First-principles data

- monoclinic AuGeRbSe3 in C2/m: r2SCAN+rVV10 shifted to the HSE06 gap refractive index at 589 nm (at 12° from a) 2.42, refractive index at 589 nm (at 31° from c) 2.66, refractive index at 589 nm (along b) 2.76
- MgPbAt4 in C2/m: r2SCAN+rVV10 shifted to the HSE06 gap refractive index at 589 nm (at 15° from a) 2.65, refractive index at 589 nm (along b) 2.74, refractive index at 589 nm (at 13° from c) 2.84
- monoclinic AmLiO6SrTe in Pc: r2SCAN shifted to the HSE06 gap refractive index at 589 nm (along b) 1.93, refractive index at 589 nm (along c) 1.94, refractive index at 589 nm (perpendicular to the bc plane) 1.95
- beta-La2WO6 in P212121: r2SCAN shifted to the HSE06 gap refractive index at 589 nm (along a) 2.20, refractive index at 589 nm (along b) 2.18, refractive index at 589 nm (along c) 2.22